{"formula": "Al₂AuSc₂", "sg": "P4/mbm, #127", "xc": "r2SCAN", "hull distance [meV per atom]": 57, "cohesion energy [eV/atom]": 4.36, "total DOS at the Fermi energy [per eV per atom]": 0.64, "unenhanced Sommerfeld coefficient γ [mJ/(mol K²)]": 7.55, "calculated density [g/cc]": 5.91, "formation energy E_f calculated with spin–orbit coupling (SOC) [eV/atom]": -0.649}
{"formula": "Ga₉Rh₂Ca₃", "sg": "Immm, #71", "xc": "r2SCAN", "hull distance [meV per atom]": 43, "cohesion energy [eV/atom]": 3.64, "total DOS at the Fermi energy [per eV per atom]": 0.44, "unenhanced Sommerfeld coefficient γ [mJ/(mol K²)]": 14.6, "calculated density [g/cc]": 6.24}
{"formula": "InIrLa₄", "sg": "F4̄3m, #216", "xc": "r2SCAN", "hull distance [meV per atom]": 4, "cohesion energy [eV/atom]": 4.81, "total DOS at the Fermi energy [per eV per atom]": 0.94, "unenhanced Sommerfeld coefficient γ [mJ/(mol K²)]": 13.38, "calculated density [g/cc]": 7.79, "formation energy E_f calculated with spin–orbit coupling (SOC) [eV/atom]": -0.600}
{"formula": "RhTi₄N₂", "sg": "Cmcm, #63", "xc": "r2SCAN", "hull distance [meV per atom]": 31, "cohesion energy [eV/atom]": 6.22, "total DOS at the Fermi energy [per eV per atom]": 0.41, "unenhanced Sommerfeld coefficient γ [mJ/(mol K²)]": 6.79, "calculated density [g/cc]": 6.23}
{"formula": "Rh₆MgB₅", "sg": "C2/m, #12", "xc": "r2SCAN", "hull distance [meV per atom]": 73, "cohesion energy [eV/atom]": 5.86, "total DOS at the Fermi energy [per eV per atom]": 0.22, "unenhanced Sommerfeld coefficient γ [mJ/(mol K²)]": 6.4, "calculated density [g/cc]": 8.11}
{"formula": "NiLa₁₀Sb₅", "sg": "Pmc2₁, #26", "xc": "r²SCAN+rVV10", "hull distance [meV per atom]": 19, "cohesion energy [eV/atom]": 4.85, "total DOS at the Fermi energy [per eV per atom]": 0.88, "unenhanced Sommerfeld coefficient γ [mJ/(mol K²)]": 33.3, "calculated density [g/cc]": 6.75, "formation energy E_f calculated with spin–orbit coupling (SOC) [eV/atom]": -1.029}
{"formula": "Ru₂HoGe₂", "sg": "I4/mmm, #139", "xc": "r2SCAN", "hull distance [meV per atom]": 0.0, "total DOS at the Fermi energy [per eV per atom]": 0.43, "unenhanced Sommerfeld coefficient γ [mJ/(mol K²)]": 5.10, "calculated density [g/cc]": 9.74}
{"formula": "neodymium antimonide (NdSb)", "sg": "P4/mmm, #123", "xc": "r²SCAN+rVV10", "remark": "4f levels left out", "hull distance [meV per atom]": 327, "total DOS at the Fermi energy [per eV per atom]": 0.30, "unenhanced Sommerfeld coefficient γ [mJ/(mol K²)]": 1.42, "calculated density [g/cc]": 7.74, "formation energy E_f calculated with spin–orbit coupling (SOC) [eV/atom]": -1.117, "experimental value": "NdSb (NaCl type, Fm-3m): formation enthalpy = -58.8 kcal/mol"}
{"formula": "Sn₃Ca₂Sr₅N₂", "sg": "Cmmm, #65", "xc": "r2SCAN", "hull distance [meV per atom]": 27, "cohesion energy [eV/atom]": 3.53, "total DOS at the Fermi energy [per eV per atom]": 0.15, "unenhanced Sommerfeld coefficient γ [mJ/(mol K²)]": 4.1, "calculated density [g/cc]": 4.49, "formation energy E_f calculated with spin–orbit coupling (SOC) [eV/atom]": -0.826}
{"formula": "Pd6SnSb", "sg": "P4/mmm", "xc": "r2SCAN", "hull distance [meV per atom]": 31, "cohesion energy [eV/atom]": 4.23, "total DOS at the Fermi energy [per eV per atom]": 0.45, "unenhanced Sommerfeld coefficient γ [mJ/(mol K²)]": 8.56, "calculated density [g/cc]": 11.32, "formation energy E_f calculated with spin–orbit coupling (SOC) [eV/atom]": -0.426}
{"formula": "ordered BaAl₂Ge₁.₅Si₀.₅", "sg": "P4̄m2, #115", "xc": "r2SCAN", "hull distance [meV per atom]": 129, "cohesion energy [eV/atom]": 3.81, "total DOS at the Fermi energy [per eV per atom]": 0.35, "unenhanced Sommerfeld coefficient γ [mJ/(mol K²)]": 4.15, "calculated density [g/cc]": 4.57}
{"formula": "Sn₆YSr", "sg": "P4/mmm, #123", "xc": "r2SCAN", "hull distance [meV per atom]": 72, "cohesion energy [eV/atom]": 3.58, "total DOS at the Fermi energy [per eV per atom]": 0.40, "unenhanced Sommerfeld coefficient γ [mJ/(mol K²)]": 7.60, "calculated density [g/cc]": 6.82, "formation energy E_f calculated with spin–orbit coupling (SOC) [eV/atom]": -0.395}
{"formula": "Pt₅Mg₄Sc", "sg": "P4/mmm, #123", "xc": "r2SCAN", "hull distance [meV per atom]": 15, "cohesion energy [eV/atom]": 4.92, "total DOS at the Fermi energy [per eV per atom]": 0.27, "unenhanced Sommerfeld coefficient γ [mJ/(mol K²)]": 6.3, "calculated density [g/cc]": 11.62, "formation energy E_f calculated with spin–orbit coupling (SOC) [eV/atom]": -0.949}
{"formula": "UMnBa₂Te₆", "sg": "I4/m, #87", "xc": "r²SCAN+rVV10", "hull distance [meV per atom]": 108, "cohesion energy [eV/atom]": 4.08, "total DOS at the Fermi energy [per eV per atom]": 0.21, "unenhanced Sommerfeld coefficient γ [mJ/(mol K²)]": 5.0, "calculated density [g/cc]": 6.36, "formation energy E_f calculated with spin–orbit coupling (SOC) [eV/atom]": -1.195}
{"formula": "SnIrYb", "sg": "P6̄2m, #189", "xc": "r2SCAN", "hull distance [meV per atom]": 7, "cohesion energy [eV/atom]": 4.90, "total DOS at the Fermi energy [per eV per atom]": 0.93, "unenhanced Sommerfeld coefficient γ [mJ/(mol K²)]": 6.60, "calculated density [g/cc]": 12.86, "formation energy E_f calculated with spin–orbit coupling (SOC) [eV/atom]": -0.778}
{"formula": "Al₃Nb₂Hf₂", "sg": "P6/mmm, #191", "xc": "r2SCAN", "hull distance [meV per atom]": 0.0, "cohesion energy [eV/atom]": 5.66, "total DOS at the Fermi energy [per eV per atom]": 0.44, "unenhanced Sommerfeld coefficient γ [mJ/(mol K²)]": 7.21, "calculated density [g/cc]": 8.32, "formation energy E_f calculated with spin–orbit coupling (SOC) [eV/atom]": -0.464}
{"formula": "AlHf4N2S", "sg": "P-6m2", "xc": "r2SCAN", "hull distance [meV per atom]": 104, "cohesion energy [eV/atom]": 6.60, "total DOS at the Fermi energy [per eV per atom]": 0.31, "unenhanced Sommerfeld coefficient γ [mJ/(mol K²)]": 5.84, "calculated density [g/cc]": 11.09, "formation energy E_f calculated with spin–orbit coupling (SOC) [eV/atom]": -1.399}
{"formula": "Mn₂CuAc₃O₉", "sg": "P3̄m1, #164", "xc": "r²SCAN+U", "hull distance [meV per atom]": 0.0, "total DOS at the Fermi energy [per eV per atom]": 0.07, "unenhanced Sommerfeld coefficient γ [mJ/(mol K²)]": 2.6, "calculated density [g/cc]": 9.03, "formation energy E_f calculated with spin–orbit coupling (SOC) [eV/atom]": -2.821}
{"formula": "Ir₅CoTa₂", "sg": "Amm2, #38", "xc": "r2SCAN", "hull distance [meV per atom]": 11, "cohesion energy [eV/atom]": 7.67, "total DOS at the Fermi energy [per eV per atom]": 0.36, "unenhanced Sommerfeld coefficient γ [mJ/(mol K²)]": 6.80, "calculated density [g/cc]": 19.81, "formation energy E_f calculated with spin–orbit coupling (SOC) [eV/atom]": -0.637}
{"formula": "Cr₂W₃", "sg": "P4/mmm, #123", "xc": "r2SCAN", "hull distance [meV per atom]": 143, "cohesion energy [eV/atom]": 6.03, "total DOS at the Fermi energy [per eV per atom]": 0.45, "unenhanced Sommerfeld coefficient γ [mJ/(mol K²)]": 5.30, "calculated density [g/cc]": 15.39, "formation energy E_f calculated with spin–orbit coupling (SOC) [eV/atom]": 0.151}
{"formula": "Sn₂Au₃Ag₂", "sg": "C2/m, #12", "xc": "r2SCAN", "hull distance [meV per atom]": 88, "cohesion energy [eV/atom]": 3.23, "total DOS at the Fermi energy [per eV per atom]": 0.33, "unenhanced Sommerfeld coefficient γ [mJ/(mol K²)]": 5.39, "calculated density [g/cc]": 12.24, "formation energy E_f calculated with spin–orbit coupling (SOC) [eV/atom]": -0.012}
{"formula": "Fe₈Ti₃Y", "sg": "R3m, #160", "xc": "r2SCAN", "hull distance [meV per atom]": 29, "cohesion energy [eV/atom]": 4.76, "total DOS at the Fermi energy [per eV per atom]": 0.57, "unenhanced Sommerfeld coefficient γ [mJ/(mol K²)]": 16.1, "calculated density [g/cc]": 6.64}
{"formula": "Ti5B2As", "sg": "I4/mcm", "xc": "r2SCAN", "hull distance [meV per atom]": 57, "cohesion energy [eV/atom]": 5.61, "total DOS at the Fermi energy [per eV per atom]": 0.86, "unenhanced Sommerfeld coefficient γ [mJ/(mol K²)]": 16.16, "calculated density [g/cc]": 5.19}
{"formula": "VSnSe₂", "sg": "R3̄m, #166", "xc": "r2SCAN", "hull distance [meV per atom]": 140, "cohesion energy [eV/atom]": 3.87, "total DOS at the Fermi energy [per eV per atom]": 0.57, "unenhanced Sommerfeld coefficient γ [mJ/(mol K²)]": 5.40, "calculated density [g/cc]": 5.82, "formation energy E_f calculated with spin–orbit coupling (SOC) [eV/atom]": -0.620}
{"formula": "Pt₂RhMg₃Y₃", "sg": "P6̄2m, #189", "xc": "r2SCAN", "hull distance [meV per atom]": 10, "cohesion energy [eV/atom]": 4.70, "total DOS at the Fermi energy [per eV per atom]": 0.60, "unenhanced Sommerfeld coefficient γ [mJ/(mol K²)]": 12.78, "calculated density [g/cc]": 7.29, "formation energy E_f calculated with spin–orbit coupling (SOC) [eV/atom]": -0.879}
{"formula": "antiperovskite SnLa₃N", "xc": "r²SCAN+rVV10", "hull distance [meV per atom]": 0.0, "cohesion energy [eV/atom]": 5.38, "total DOS at the Fermi energy [per eV per atom]": 0.62, "unenhanced Sommerfeld coefficient γ [mJ/(mol K²)]": 7.30, "calculated density [g/cc]": 6.92, "formation energy E_f calculated with spin–orbit coupling (SOC) [eV/atom]": -1.187}
{"formula": "Ga₄Cu₃Y", "sg": "P4/mmm, #123", "xc": "r2SCAN", "hull distance [meV per atom]": 77, "cohesion energy [eV/atom]": 3.71, "total DOS at the Fermi energy [per eV per atom]": 0.37, "unenhanced Sommerfeld coefficient γ [mJ/(mol K²)]": 6.88, "calculated density [g/cc]": 7.07}
{"formula": "PtTiSi", "sg": "P6̄2m, #189", "xc": "r2SCAN", "hull distance [meV per atom]": 45, "cohesion energy [eV/atom]": 6.03, "total DOS at the Fermi energy [per eV per atom]": 0.35, "unenhanced Sommerfeld coefficient γ [mJ/(mol K²)]": 2.49, "calculated density [g/cc]": 10.13, "formation energy E_f calculated with spin–orbit coupling (SOC) [eV/atom]": -1.017}
{"formula": "Al₅La", "sg": "P6/mmm, #191", "xc": "r2SCAN", "hull distance [meV per atom]": 36, "cohesion energy [eV/atom]": 3.93, "total DOS at the Fermi energy [per eV per atom]": 0.49, "unenhanced Sommerfeld coefficient γ [mJ/(mol K²)]": 6.90, "calculated density [g/cc]": 3.79}
{"formula": "Ca3Au8Ga3", "sg": "C2/m", "xc": "r2SCAN", "hull distance [meV per atom]": 10, "cohesion energy [eV/atom]": 3.63, "total DOS at the Fermi energy [per eV per atom]": 0.34, "unenhanced Sommerfeld coefficient γ [mJ/(mol K²)]": 11.3, "calculated density [g/cc]": 11.26, "formation energy E_f calculated with spin–orbit coupling (SOC) [eV/atom]": -0.633}
{"formula": "Sc₂Te", "sg": "I4/mmm, #139", "xc": "r2SCAN", "hull distance [meV per atom]": 41, "cohesion energy [eV/atom]": 4.32, "total DOS at the Fermi energy [per eV per atom]": 0.54, "unenhanced Sommerfeld coefficient γ [mJ/(mol K²)]": 3.84, "calculated density [g/cc]": 5.29, "formation energy E_f calculated with spin–orbit coupling (SOC) [eV/atom]": -0.875}
{"formula": "Mg₅CaSr₂", "sg": "I4/mmm, #139", "xc": "r2SCAN", "hull distance [meV per atom]": 90, "cohesion energy [eV/atom]": 1.80, "total DOS at the Fermi energy [per eV per atom]": 0.78, "unenhanced Sommerfeld coefficient γ [mJ/(mol K²)]": 14.64, "calculated density [g/cc]": 2.22}